Within r2SCAN with HSE06 band edges, the O vacancy (VO) in beta-GaNaO2 (Wyck. 4a, frac. coords. 0.04 0.59 0.36) (remark: further charges may be stable) is found to have a (0/+2) level relative to the valence band maximum of 2.10 eV and a (0/+2) level's depth below the conduction band minimum of 2.56 eV. Within PBE0, the Zr–H complex (Zr_{Si}–H_{i}) in alpha-quartz SiO2 (P3_221, #154) is found to have a (-1/+1) level relative to the valence band maximum of 5.31 eV. A native O interstitial (O_{i}) in NbAlBa2O6 (Fm-3m, #225) was studied in hybrid DFT (HSE06), where its (+1/+2) level relative to the valence band maximum equals 0.49 eV, its (+1/+2) level's depth below the conduction band minimum equals 3.99 eV, its (0/+1) level relative to the valence band maximum equals 0.80 eV, its (0/+1) level's depth below the conduction band minimum equals 3.69 eV, its (-2/0) level relative to the valence band maximum equals 3.55 eV and its (-2/0) level's depth below the conduction band minimum equals 0.93 eV. A substitutional O impurity at the F site (OF) in CaSrNF (R3m, #160) was studied in r2SCAN with HSE06 band edges (remark: further charges may be stable), where its (-1/0) level relative to the valence band maximum equals 0.66 eV and its (-1/0) level's depth below the conduction band minimum equals 2.19 eV. Within hybrid DFT (HSE06), a substitutional F impurity at the S site (FS) in TaKS5 (P2_1/c, #14) (crystallographic site 4e, x/a = 0.45, y/b = 0.08, z/c = 0.05) (remark: further charges may be stable) is found to have a (-1/+1) level relative to the valence band maximum of 1.40 eV and a (-1/+1) level's depth below the conduction band minimum of 1.03 eV. A substitutional Li impurity at the Mg site (LiMg) in hexagonal perovskite MgBa3Sb2O9 was studied in DD-RSH-CAM (remark: further charges may be stable), where its (0/+1) level relative to the valence band maximum equals 1.16 eV, its (0/+1) level's depth below the conduction band minimum equals 5.29 eV, its (-1/0) level relative to the valence band maximum equals 1.67 eV and its (-1/0) level's depth below the conduction band minimum equals 4.78 eV. Within hybrid DFT (HSE06), the As–vacancy complex (AsN–VGa) in wurtzite GaN (remark: As_N–v_Ga can rearrange into a lower defect) is found to have a (-2/-1) level relative to the valence band maximum of 2.51 eV, a (-2/-1) level's depth below the conduction band minimum of 0.69 eV, a (-3/-2) level relative to the valence band maximum of 3.02 eV and a (-3/-2) level's depth below the conduction band minimum of 0.18 eV. The O vacancy (VO) in Sr2GeO4 (Fddd, #70) was studied in hybrid DFT (HSE06) (remark: further charges may be stable), where its (0/+2) level relative to the valence band maximum equals 2.58 eV and its (0/+2) level's depth below the conduction band minimum equals 2.65 eV. A Ga-on-Zn antisite (GaZn) in GaZn2O2N (Cmc2_1, #36) was studied in hybrid DFT (HSE06), where its (0/+1) level relative to the valence band maximum equals 2.61 eV and its (0/+1) level's depth below the conduction band minimum equals 0.03 eV. Within DFT (r2SCAN), the Cl interstitial (Cl_{i}) in a-InO (atomic ratio In:O = 40:60) (site-averaged) (remark: the same calculation in HSE06 failed its lab check; a learned potential made the glass) is found to have a (0/+1) level relative to the valence band maximum of 0.90 eV, a (-1/0) level relative to the valence band maximum of 0.42 eV and a (-1/+1) level relative to the valence band maximum of 0.66 eV. The Mg vacancy (VMg) in CdMg2O3 (P-3m1, #164) was studied in hybrid DFT (HSE06), where its (-1/+2) level relative to the valence band maximum equals 0.79 eV, its (-1/+2) level's depth below the conduction band minimum equals 2.86 eV, its (-2/-1) level relative to the valence band maximum equals 1.03 eV and its (-2/-1) level's depth below the conduction band minimum equals 2.62 eV. N on Se's site in stannite Cu2CdGeSe4 (I-42m) was studied in DD-RSH-CAM, where its (-1/0) level relative to the valence band maximum equals 0.70 eV and its (-1/0) level's depth below the conduction band minimum equals 0.50 eV. Within r2SCAN with HSE06 band edges, La on Ba's site in Ba6Sc2Al4O15 (P2/c) (site 4g at 0.5 0.25 0.58) is found to have a (0/+1) level relative to the valence band maximum of 4.83 eV. Within hybrid DFT (HSE06), a substitutional F impurity at the O site (FO) in a-SiNO (atomic ratio Si:N:O = 36.4:18.2:45.5) (site-averaged) (remark: this method failed its lab check in oxides; a learned potential made the glass; HSE06 spreads holes too much in silica; the carrier often lies away from the defect) is found to have a (0/+1) level relative to the valence band maximum of 3.01 eV, a (0/+1) level's depth below the conduction band minimum of 2.45 eV, a (-1/+1) level relative to the valence band maximum of 3.34 eV and a (-1/+1) level's depth below the conduction band minimum of 2.11 eV. Within hybrid DFT (HSE06), a substitutional S impurity at the N site (SN) in MgB9N (R-3m, #166) (remark: further charges may be stable) is found to have a (0/+1) level relative to the valence band maximum of 2.34 eV and a (0/+1) level's depth below the conduction band minimum of 0.03 eV. The Na vacancy (VNa) in NaBS2O8 (P2/c, #13) was studied in r2SCAN with HSE06 band edges (remark: further charges may be stable), where its (-1/0) level relative to the valence band maximum equals 2.22 eV and its (-1/0) level's depth below the conduction band minimum equals 6.03 eV.